{"formula": "HgSnPo", "sg": "No. 129", "xc": "r2SCAN+rVV10", "resistivity times mean free path along worst axis [×10⁻¹⁶ Ω m²]": 101}
{"formula": "IrSeBr", "sg": "No. 156", "xc": "r2SCAN + SOC", "valence spin splitting [meV]": 270, "conduction spin splitting [meV]": 220}